Computed values

Q: What does DFT-r2SCAN give for TlCuHfSeS<sub>2</sub> (Cmcm, orthorhombic)?
A: The hole mass (along a) is 0.27 m_e, the hole mass (along c) is 0.73 m_e and the hole mass (along b) is 47 m_e.

Q: What does DFT-r2SCAN give for W7Mo (Im-3m)?
A: The mean Bader charge (W) is -0.02 e and the mean Bader charge (Mo) is 0.17 e.

Task: estimate the DFT-r2SCAN result for RbBC<sub>4</sub>N<sub>4</sub> (I4<sub>1</sub>/a, tetragonal) (remark: The slope is steeper than 3 meV/K, far beyond any that we have tested, so it's doubtful).
Answer: Frohlich mass (hole) 7.3 m_e and Frohlich mass (electron) 9.9 m_e

Task: estimate the r²SCAN+rVV10 result for potassium cerium mercury bromide (KCeHg<sub>2</sub>Br<sub>8</sub>) (P-1, triclinic).
Answer: mean Bader charge (K) 0.86 e, mean Bader charge (Ce) 1.97 e, mean Bader charge (Hg) 0.72 e and mean Bader charge (Br) -0.53 e

Q: What does DFT-r2SCAN give for intermetallic TaCoRuIn (F-43m, cubic)?
A: The sizes of spin moments (with spin-orbit coupling, Co) is 1.49 μB and the sizes of spin moments (with spin-orbit coupling, Ru) is 0.21 μB.

Q: What does DFT-r2SCAN give for Mg3Pd2Zn4 (C2/m)?
A: The nearest neighbours (Zn–Zn) is 2.51 Å, the nearest neighbours (Pd–Zn) is 2.56 Å, the nearest neighbours (Mg–Pd) is 2.64 Å and the nearest neighbours (Mg–Zn) is 2.73 Å.

Q: What does r²SCAN+U give for Ba<sub>8</sub>Co<sub>5</sub>Ge<sub>7</sub>O<sub>28</sub> (P1, triclinic) (remark: the magnetic order is undecided)?
A: The largest atomic moment is 2.79 μB, the magnetisation is 0.04 T and the lead of parallel spins over the best other order is -27 meV per magnetic atom.

Task: estimate the r²SCAN+rVV10 result for sodium tin selenide (Na<sub>4</sub>SnSe<sub>4</sub>) (P-42<sub>1</sub>c, tetragonal) (temperature: 300 K).
Answer: frequency below which heat is carried in 100 nm grains (50%) 34 cm-1 and frequency below which heat is carried in 100 nm grains (90%) 95 cm-1